DFT results

BaRb2SiSe4 in I-42m by HSE06 hybrid DFT → cell volume 590.8 Å³, number of formula units Z 2
Sc2AgAsSe2 in I-4m2 by DFT-LDA → conventional cell volume 312.5 Å³, number of atoms in the cell 12